| compound | space group | theory | ΔH<sub>f</sub> [eV atom⁻¹] |
|---|---|---|---|
| CoNi<sub>2</sub>Cu | P4/mmm | optPBE-vdW | 0.01 |